{"formula": "WRu3", "sg": "P4/mmm", "xc": "rev-vdW-DF2", "unit cell volume [Å³]": 56.94, "number of formula units Z": 1}